Computed values

Lu2ZnNi2 (Immm), [100] axis strained uniaxially by -4.5% by PBEsol+DMFT → electronic heat capacity coefficient 9.675 mJ/(mol K²)
Ni2PdCu6 (P-6m2) by DFT (r2SCAN) → hull distance 120 meV per atom, cohesive energy 4.01 eV per atom, electronic density of states at the Fermi level N(E_F) 0.47 per eV per atom, band value of the electronic specific heat coefficient 9.99 mJ/(mol K²), mass density 9.43 g/cm^3
Sc2SbTe (P4/mmm) by DFT (r2SCAN) → standard entropy at 298.15 K 148.36 J/(mol K)
PdAgSn (P4/nmm) by DFT (r2SCAN) → hull distance 122 meV per atom, cohesive energy 3.62 eV per atom, electronic density of states at the Fermi level N(E_F) 0.35 per eV per atom, band value of the electronic specific heat coefficient 2.49 mJ/(mol K²), mass density 10.02 g/cm^3, formation enthalpy with spin-orbit coupling -0.208 eV per atom
InGaAlAs3 (Cm) by DFT (r2SCAN) → wavenumber of the lowest-lying optical phonon at the Brillouin zone centre (negative if imaginary) 66.65 cm^-1, orientation-averaged linear thermal expansion coefficient α_L(300 K) 5.087 10⁻⁶/K, macroscopic Grüneisen parameter at 300 K 0.672, isobaric heat capacity at 300 K 138.30 J/(mol K), standard entropy at 298.15 K 195.84 J/(mol K)
Ba2Pt5Ga4 (Fmmm) by DFT (r2SCAN) → hull distance 25 meV per atom, cohesive energy 4.87 eV per atom, electronic density of states at the Fermi level N(E_F) 0.32 per eV per atom, band value of the electronic specific heat coefficient 8.2 mJ/(mol K²), mass density 11.19 g/cm^3, formation enthalpy with spin-orbit coupling -0.850 eV per atom
Zr3Ni2RhZn3 (P-62m) by DFT (r2SCAN) → hull distance 36 meV per atom, cohesive energy 4.53 eV per atom, electronic density of states at the Fermi level N(E_F) 0.67 per eV per atom, band value of the electronic specific heat coefficient 14.13 mJ/(mol K²), mass density 8.06 g/cm^3
Pt5Ni (Cmmm) by PBEsol+DMFT → electronic heat capacity coefficient 30.390 mJ/(mol K²)
Pt2In3 (P3m1), temperature: 300 by self-consistent phonons (a learned potential corrected by r2SCAN, on DFT's structure as the potential relaxed it when warm) → lattice vibrational entropy at T = 300 K (SCPH, ML force field corrected to r2SCAN) 220.5 J/(mol K), lowest temperature of dynamical stability from SCPH with an r2SCAN-corrected MLIP 0.0 K, SCPH anharmonicity σ at T = 300 K excluding zero-point fluctuations (interatomic potential corrected to the r2SCAN level) 0.29
Mg3MnO4 (Pmmm) by r2SCAN+U → heat capacity C_v at 50 K 7.2 J/(mol K), heat capacity C_v at 100 K 44.0 J/(mol K), heat capacity C_v at 200 K 117.6 J/(mol K), heat capacity C_v at 298 K 154.4 J/(mol K), heat capacity C_v at 600 K 186.4 J/(mol K), heat capacity C_v at 1000 K 194.4 J/(mol K)
Hf19.9Si8.2La6.2O65.6 glass by r2SCAN+rVV10 (remark: a learned potential made the glass) → vibrational entropy S_vib at 300 K 2.39 k_B per atom, zero-point vibrational energy (ZPVE) 73.6 meV per atom
Fe2Rh5Cu (I4/mmm) by DFT (r2SCAN) → hull distance 75 meV per atom, cohesive energy 5.12 eV per atom, electronic density of states at the Fermi level N(E_F) 0.65 per eV per atom, band value of the electronic specific heat coefficient 12.24 mJ/(mol K²), mass density 10.75 g/cm^3